DFT results

crystal, symmetry, functional, cell volume V (Z = 2) [Å³], volume per atom [Å³]
Ag8PbCd3Si4Te8Se8, C2, r2SCAN+rVV10, 1799, 28.11